Computed values

| compound | space group | method | S_vib(298 K, r2SCAN) [J/(mol K)] | highest zone-centre mode frequency from r²SCAN, neglecting LO–TO splitting [cm-1] | r2SCAN imaginary soft-mode frequency (most negative value, 0 if none) [cm-1] | lowest Γ-point optical phonon frequency (r2SCAN, negative if imaginary) [cm-1] | avg. phonon freq. (DFT, r2SCAN) [cm-1] | phonon zero-point energy computed with the r2SCAN functional [meV per atom] | experimental value |
|---|---|---|---|---|---|---|---|---|---|
| HfN | P6₃/mmc | r²SCAN, harmonic | 42.0 | 585 | 0 | 81 | 339 | 63.1 | HfN (Fm-3m): standard entropy 45 J/(mol K) (298 K) |